Calculated properties

tetragonal La2O2Te (I4/mmm) by DFT (r2SCAN) -> clamped-ion permittivity ε∞ computed with the r2SCAN functional 6.20
CaMg2N2 (P-3m1) by DFT (r2SCAN) -> clamped-ion permittivity ε∞ computed with the r2SCAN functional 5.16
trigonal Sc2Al4O9 (P-3c1) by DFT (r2SCAN) -> clamped-ion permittivity ε∞ computed with the r2SCAN functional 3.59
tetragonal Pb3IF5 (P4/nmm) by DFT (r2SCAN) -> clamped-ion permittivity ε∞ computed with the r2SCAN functional 4.15